Simulation summary

1. Li2NiW2O8 (space group P-1), at 300 K: r2SCAN+U lattice thermal conductivity (a) 6.0 W/(m K), lattice thermal conductivity (b) 5.4 W/(m K), lattice thermal conductivity (c) 5.2 W/(m K)